First-principles data

crystal & space group & theory & result & measured \\
\hline
Ca3(BO3)As & P63/mmc & hybrid DFT (HSE06) & computed least direct gap 3.05 eV & - \\
MgNb4O10 & P1, #1 & hybrid DFT (HSE06) & computed least direct gap 1.32 eV & - \\
Cd2(HF2)(PF6)F2 & P-1, #2 & hybrid DFT (HSE06) & computed least direct gap 6.33 eV; computed band gap with spin-orbit coupling 6.32 eV & - \\
RuBr3 & Pmmn, #59 & hybrid DFT (HSE06) & computed least direct gap 1.33 eV; computed band gap with spin-orbit coupling 1.11 eV; computed least direct gap with spin-orbit coupling 1.31 eV & - \\
CsCeMo2O8 & P-3m1, #164 & r2SCAN+U & computed least direct gap 1.41 eV & - \\
chalcopyrite AgInS2 & I-42d, #122 & hybrid DFT (HSE06) & computed least direct gap 1.48 eV & band gap 1.9 eV (chalcopyrite, 298 K, low-temperature form) \\
BaSiF6 & R-3m, #166 & hybrid DFT (HSE06) & computed least direct gap 10.17 eV; computed band gap with spin-orbit coupling 10.17 eV & - \\
CaFe2O4 & Cmcm & hybrid DFT (HSE06) & computed least direct gap 3.31 eV & CaFe2O4 (Pnma): band gap 1.9 eV (p-type) \\